cubic PbLaNi2S6 (Fm-3m, No. 225) / DFT-r2SCAN / unit cell volume 755.8 Å³ / number of formula units Z 4 / volume per atom 18.90 Å³
orthorhombic TaNb3Rh4In2 (Amm2, No. 38) / DFT-r2SCAN / unit cell volume 337.8 Å³ / number of formula units Z 2 / volume per atom 16.89 Å³
orthorhombic Pb2Sn2SSe3 (Pmm2, No. 25) / DFT-r2SCAN / unit cell volume 223.9 Å³ / number of formula units Z 1
tetragonal LiMg2GaS4 (I-42m, No. 121) / r2SCAN+D4 / unit cell volume (16 atoms) 339.2 Å³
monoclinic FeMn2Te4 (C2/m, No. 12) / DFT-PBEsol / unit cell volume 290.6 Å³ / number of formula units Z 2
fluorite-type AuIn2 / optB88-vdW / unit cell volume (Z = 4) 300.5 Å³
rhombohedral Pd3Ge4 (R-3m, No. 166) / DFT-r2SCAN / unit cell volume (hexagonal axes) 365.4 Å³ / number of atoms in the cell 21
hexagonal aluminum nitride (P63/mmc, No. 194) / LAK / unit cell volume (Z = 2) 33.68 Å³ / volume per atom 8.419 Å³
tetragonal Zr2Ga (I4/mcm, No. 140) / RPBE / unit cell volume (Z = 4) 251.5 Å³ / volume per atom 20.96 Å³
monoclinic TiNb2CN2 (Cm, No. 8) / DFT-r2SCAN / unit cell volume 128.9 Å³ / number of formula units Z 2
Ti4Ir2Co4NiPtAl4 (I-42m) / DFT-r2SCAN / unit cell volume 428.1 Å³ / number of atoms in the cell 32 / volume per atom 13.38 Å³
monoclinic zinc molybdate (P2/c, No. 13) / DFT-r2SCAN / unit cell volume 130.8 Å³ / number of atoms in the cell 12
monoclinic NaLi2Nb3O6 (Cm, No. 8) / GAM / unit cell volume 253.2 Å³ / number of formula units Z 2 / volume per atom 10.55 Å³
cubic TaRhAgCu (F-43m, No. 216) / AM05 / unit cell volume 236.6 Å³ / number of formula units Z 4
orthorhombic Ti2BN (Cmcm, No. 63) / DFT-r2SCAN / unit cell volume (Z = 4) 161.4 Å³ / volume per atom 10.09 Å³
rhombohedral V2IrCo (R-3m, No. 166) / HSE12s (remark: not the ground state; doubtful) / unit cell volume (hexagonal axes, 12 atoms) 169.0 Å³
rhombohedral RbCa4P3 (R-3m, No. 166) / r2SCAN+rVV10 / unit cell volume (hexagonal axes) 745.0 Å³ / number of atoms in the cell 24
Ca4BiI5 (I4/mmm) / PET-OMAD-S+D3(BJ) (machine-learned potential) / unit cell volume 756.9 Å³ / number of atoms in the cell 20
tetragonal Pb8Zr4Ti3SnO24 (I4mm, No. 107) / r2SCANh / unit cell volume 1090 Å³ / number of formula units Z 2
tetragonal MoWN2 (P4/mmm, No. 123) / DFT-PBEsol / unit cell volume 39.73 Å³ / number of formula units Z 1
cubic niobium monoxide (Pm-3m, No. 221) / r2SCAN+rVV10 / unit cell volume 74.57 Å³ / number of formula units Z 3 / volume per atom 12.43 Å³
La16Cu15HgO15S16F (I-4) / DFT-HSE06 / unit cell volume (128 atoms) 2214 Å³ / volume per atom 17.30 Å³
orthorhombic La3Y3MgIn2Al3 (Imm2, No. 44) / DFT-r2SCAN / unit cell volume (Z = 2) 652.7 Å³
SrZrCu2Zn2 (P-3m1) / PET-OMAD-S (machine-learned potential) / unit cell volume (Z = 1) 116.1 Å³ / volume per atom 19.34 Å³